compound, symmetry, method, remark, result
CdBeSSe, #31, DFT-r2SCAN, -, conventional cell volume (Z = 2) 167.0 Å³
Ag2InAsSe4, Aem2, DFT-r2SCAN, -, conventional cell volume (32 atoms) 876.6 Å³
Nb8Al, C2/m, SevenNet-0 (machine-learned potential), -, conventional cell volume (Z = 2) 324.4 Å³
BaAu₂InSn, #119, PET-MAD-S 1.6 (machine-learned potential), -, conventional cell volume 263.4 Å³; number of atoms in the cell 10
HfMoSe₅, #107, PET-MAD-S 1.6 (machine-learned potential), -, conventional cell volume 564.8 Å³; number of formula units Z 2; volume per atom 40.35 Å³
Pt₄In₃Ge, #139, PET-OMAD-S (machine-learned potential), doubtful: it relaxed to a cell whose proportions differ from the given one's by over 8%, conventional cell volume (16 atoms) 273.5 Å³
Sr₄PtAu₃As₄, #194, DFT-PBE, -, conventional cell volume (Z = 2) 603.6 Å³; volume per atom 25.15 Å³
Al₂Ga₂PAs₃, #25, PET-OMat-S (machine-learned potential), -, conventional cell volume 183.4 Å³; number of atoms in the cell 8